Calculations on Y2W3O12 in I4_1/a, #88 with r²SCAN yield a total spin moment of 0.00 μB per formula unit.
With TASK, we obtain for Mn3WO6 in R-3, #148 (remark: not the ground state) a total spin moment of 15.0 μB per formula unit.
Calculations on TlScSe2 in P6_3/mmc, #194 with HSE yield a total spin moment of 0.00 μB per formula unit.
With r²SCAN, we obtain for KSc4Zr3N8 in R-3m, #166 a total spin moment of 0.00 μB per formula unit.
With r2SCAN+U, we obtain for η-Mn3N2 in I4/mmm a total spin moment of 0.00 μB per formula unit.
Calculations on GaAlTe2 in P-6m2, #187 with r²SCAN yield a total spin moment of 0.00 μB per formula unit.
Calculations on α-GdB3O6 with r²SCAN (remark: the magnetic order is undecided) yield a total spin moment of 7.0 μB per formula unit.
With r²SCAN, we obtain for Cu7Ge in Fm-3m, #225 a total spin moment of 0.00 μB per formula unit.
With GGA-PBEsol, we obtain for Mn3Ga in Pm-3n, #223 (remark: another spin order may be lower) a total spin moment of 0.86 μB per formula unit.
Calculations on CuPt3(SO4)4 in P-1, #2 with r²SCAN (remark: the magnetic order is undecided) yield a total spin moment of 1.00 μB per formula unit.
With r²SCAN, we obtain for Zr3Cu5 in P-1, #2 a total spin moment of 0.00 μB per formula unit.
Calculations on BC19N4 in Cm, #8 with r2SCAN+U+rVV10 yield a total spin moment of 0.00 μB per formula unit.
With r2SCAN+D4, we obtain for ZnW2S7 in C2 a total spin moment of 0.00 μB per formula unit.
Calculations on AgFeO2 in R-3m, #166 with GGA-PBE (remark: other calculations of this phase find no net moment) yield a total spin moment of 1.04 μB per formula unit.
Calculations on Co2TiSi in P6_3/mmc, #194 with r²SCAN yield a total spin moment of 0.00 μB per formula unit.
Calculations on LuHfNi2P2 in P6_3/mmc, #194 with r²SCAN yield a total spin moment of 0.00 μB per formula unit.